Calculated properties

With vdW-DF-cx, we obtain for cubic perovskite IrBaO$_3$ a conventional cell volume of 64.65 Å³, a number of formula units Z of 1 and a volume per atom of 12.93 Å³.
Calculations on Pt$_2$La$_5$Ge$_5$ (C2/m) with DFT-r2SCAN yield a conventional cell volume of 610.3 Å³, a number of atoms in the cell of 24 and a volume per atom of 25.43 Å³.
With PET-OMAD-S (machine-learned potential), we obtain for MgPtHgSi (P63mc) a conventional cell volume of 139.9 Å³, a number of formula units Z of 2 and a volume per atom of 17.49 Å³.
With GFN1-xTB (tight binding), we obtain for MoSSe (Pnma) (remark: doubtful: it relaxed to a cell whose proportions differ from the given one's by over 8%) a conventional cell volume of 220.0 Å³ and a number of formula units Z of 4.
With SevenNet-l3i5 (machine-learned potential), we obtain for Al$_6$AsP$_5$ (P31m) a conventional cell volume of 254.9 Å³, a number of formula units Z of 1 and a volume per atom of 21.24 Å³.
Calculations on GaAl$_7$ (Fm$\bar{3}$m) with DFT-PBE yield a conventional cell volume of 535.7 Å³ and a number of formula units Z of 4.
With DFT-PBEsol, we obtain for HgPbSSe (Pmm2) a conventional cell volume (Z = 1) of 126.8 Å³.
Calculations on boron subarsenide (B$_6$As) with r2SCAN+rVV10 yield a conventional cell volume (hexagonal axes) of 386.0 Å³ and a number of formula units Z of 6.
Calculations on AlPO$_4$ (P6$_4$22) with SevenNet-0 (machine-learned potential) yield a conventional cell volume of 262.1 Å³ and a number of formula units Z of 3.
Calculations on Cd$_2$ZnTe$_3$ (P3m1) with DFT-PBEsol yield a conventional cell volume of 384.4 Å³ and a number of atoms in the cell of 12.
Calculations on Co$_3$Ti$_2$Y (P4/mmm) with MACE-MPA-0 (machine-learned potential) yield a conventional cell volume of 89.83 Å³, a number of atoms in the cell of 6 and a volume per atom of 14.97 Å³.
Calculations on Ag$_4$Ni$_4$Mg (I4/mmm) with SevenNet-l3i5 (machine-learned potential) yield a conventional cell volume (Z = 2) of 269.9 Å³.
With DFT-r2SCAN, we obtain for Y4Ga12Al (Im-3m) a conventional cell volume (Z = 2) of 650.4 Å³.
Calculations on Ni2PI (P3m1) with DFT-PBEsol yield a conventional cell volume of 75.85 Å³ and a number of atoms in the cell of 4.
Calculations on MoVSe4 (P-6m2) with rVV10 yield a conventional cell volume of 127.1 Å³, a number of atoms in the cell of 6 and a volume per atom of 21.19 Å³.
Calculations on AgPt$_3$ (Cmmm) with DFT-r2SCAN yield a conventional cell volume of 124.8 Å³ and a number of formula units Z of 2.
Calculations on MgHgSe$_2$ (Pmc2$_1$) with PET-OMat-S (machine-learned potential) yield a conventional cell volume (8 atoms) of 230.5 Å³ and a volume per atom of 28.81 Å³.
Calculations on ScCu$_2$CrN (P4/mmm) with GAM (remark: doubtful) yield a conventional cell volume (5 atoms) of 71.12 Å³.
Calculations on Ga$_3$InN$_2$As$_2$ (P3m1) with HISS yield a conventional cell volume of 138.8 Å³ and a number of atoms in the cell of 8.
With GFN1-xTB (tight binding), we obtain for CSi9 (Imm2) a conventional cell volume of 388.0 Å³ and a number of formula units Z of 2.
Calculations on ZnCd$_7$S$_8$ (P3m1) with PET-OMat-S (machine-learned potential) yield a conventional cell volume of 406.8 Å³, a number of atoms in the cell of 16 and a volume per atom of 25.42 Å³.
With MACE-MPA-0+D3(BJ) (machine-learned potential), we obtain for Ba4Se3S5 (P1) a conventional cell volume (12 atoms) of 369.5 Å³.
With rev-vdW-DF2, we obtain for Mo2SSeTe2 (C2/m, monoclinic) a conventional cell volume of 533.1 Å³, a number of atoms in the cell of 24 and a volume per atom of 22.21 Å³.
With r2SCAN+rVV10, we obtain for GdBi$_{10}$CrGe$_{12}$Te$_{36}$ (#5) a conventional cell volume of 4038 Å³ and a number of formula units Z of 2.